DFT results

Sr2Ca (Cmcm, orthorhombic) was studied in r²SCAN, where its resistivity times mean free path along worst axis equals 170 ×10⁻¹⁶ Ω m² and its spin polarisation of current equals 83 %.

Within r²SCAN, Sc4InBiO (Cmcm, orthorhombic) is found to have a resistivity times mean free path along worst axis of 38.7 ×10⁻¹⁶ Ω m² and a spin polarisation of current of 28 %.

Within r²SCAN, FeNi4Pt (Cmmm, orthorhombic) is found to have a resistivity times mean free path along worst axis of 9.74 ×10⁻¹⁶ Ω m² and a spin polarisation of current of 60 %.

Within r²SCAN, ScNiRuP2 (I-4m2, tetragonal) is found to have a resistivity times mean free path along worst axis of 24.2 ×10⁻¹⁶ Ω m² and a spin polarisation of current of -2 %.

Within r²SCAN, Sr2PtAu2 (C2/m, monoclinic) is found to have a resistivity times mean free path along worst axis of 40.8 ×10⁻¹⁶ Ω m².

Within r²SCAN, Cr2Pd8Si (Immm, orthorhombic) is found to have a resistivity times mean free path along worst axis of 23.9 ×10⁻¹⁶ Ω m².

Ca2Ru2CAs2 (C2/m) was studied in r²SCAN, where its resistivity times mean free path along worst axis equals 45.8 ×10⁻¹⁶ Ω m².

Within r²SCAN, KTi5S8 (C2/m, monoclinic) is found to have a resistivity times mean free path along worst axis of 129 ×10⁻¹⁶ Ω m².

CuAg6 (C2/m, monoclinic) was studied in r²SCAN, where its resistivity times mean free path along worst axis equals 9.43 ×10⁻¹⁶ Ω m².

Within r²SCAN, YTi2Pt2 (I4/mmm, tetragonal) is found to have a resistivity times mean free path along worst axis of 14.0 ×10⁻¹⁶ Ω m².

Ru4Zn3 (I4/mmm, tetragonal) was studied in r²SCAN, where its resistivity times mean free path along worst axis equals 37.3 ×10⁻¹⁶ Ω m².

HfZrCo (Fmmm, orthorhombic) was studied in r²SCAN, where its resistivity times mean free path along worst axis equals 21.2 ×10⁻¹⁶ Ω m².

SrPdInGa (R3m) was studied in r²SCAN, where its resistivity times mean free path along worst axis equals 18.0 ×10⁻¹⁶ Ω m².

BaP5 (P21/m) was studied in r2SCAN+rVV10, where its resistivity times mean free path along worst axis equals 125 ×10⁻¹⁶ Ω m².

Ag7Zn2GaSn2 (Cmmm, orthorhombic) was studied in r²SCAN, where its resistivity times mean free path along worst axis equals 14.7 ×10⁻¹⁶ Ω m².

Within r²SCAN, YPt5Ge2 (Immm, orthorhombic) is found to have a resistivity times mean free path along worst axis of 22.7 ×10⁻¹⁶ Ω m².

SrAu6Sn2 (P4/mmm, tetragonal) was studied in r²SCAN, where its resistivity times mean free path along worst axis equals 22.8 ×10⁻¹⁶ Ω m².

Within r²SCAN, MnCu2Zn8 (P-1, triclinic) is found to have a resistivity times mean free path along worst axis of 18.0 ×10⁻¹⁶ Ω m².

Sc3Ru4Sn (R-3m) was studied in r²SCAN, where its resistivity times mean free path along worst axis equals 13.5 ×10⁻¹⁶ Ω m².

CaCu8Sn3 (P3m1, trigonal) was studied in r²SCAN, where its resistivity times mean free path along worst axis equals 20.6 ×10⁻¹⁶ Ω m².

Cu2Si (Cmmm, orthorhombic) was studied in r²SCAN, where its resistivity times mean free path along worst axis equals 10.7 ×10⁻¹⁶ Ω m².

Within r²SCAN, Ca9Sn3N2 (P-3m1) is found to have a resistivity times mean free path along worst axis of 48.4 ×10⁻¹⁶ Ω m² and a spin polarisation of current of -19 %.

Ti2Co2Ga (Immm, orthorhombic) was studied in r²SCAN, where its resistivity times mean free path along worst axis equals 20.1 ×10⁻¹⁶ Ω m².

Within r²SCAN, YSc2Al2 (Cmcm, orthorhombic) is found to have a resistivity times mean free path along worst axis of 46.8 ×10⁻¹⁶ Ω m².